cubic hafnium(IV) nitride, temperature: 300, bands: hse06, carriers: electrons, doping: 19 by AMSET (r2SCAN's bands fitted to HSE06's, with spin-orbit coupling) -> relative contribution of polar optical phonons to electron scattering in the pure crystal at 300 K 95 %, 1/τ_POP (electrons, pure crystal, 300 K) 13.5 per ps, σ (AMSET, n_e = 10¹⁹ cm⁻³, T = 300 K) 469 S/cm, S (AMSET, n_e = 10¹⁹ cm⁻³, T = 300 K) -188 uV/K